Computed values

chalcopyrite MgSiP2 (#122) by LAK → magnetic moment 0.00 μB per formula unit
CsSnF3 (Pm-3m) by DFT (r2SCAN) → magnetic moment 0.00 μB per formula unit
Fe5Hf (#65) by DFT (r2SCAN) (remark: another spin order may be lower) → magnetic moment 11.06 μB per formula unit
Ta2CuS4 (#160) by DFT (r2SCAN) → magnetic moment 0.00 μB per formula unit
HgRb2S2 (#55) by r²SCAN+rVV10 → magnetic moment 0.00 μB per formula unit
ZrSn3O8 (Pmmm) by DFT (r2SCAN) → magnetic moment 0.00 μB per formula unit
MoVZnO4 (#15) by r²SCAN+U → magnetic moment 0.00 μB per formula unit
MoTl2Se4 (#28) by DFT (r2SCAN) → magnetic moment 0.00 μB per formula unit
CuCdAlTe3 (C2221) by hybrid DFT (HSE06) → magnetic moment 0.00 μB per formula unit
ZrSe2Cl2 (#12) by r²SCAN+rVV10 → magnetic moment 0.00 μB per formula unit
ScLu4N5 (#87) by DFT (r2SCAN) → magnetic moment 0.00 μB per formula unit
NaSrAlTeO6 (F-43m) by DFT (r2SCAN) → magnetic moment 0.00 μB per formula unit